Formula  Space group  Theory  Phonon energy below which half of the resistivity at 77 K lies [meV]
Rh3 W1  P6₃/mmc, hexagonal  PBEsol with spin–orbit coupling  19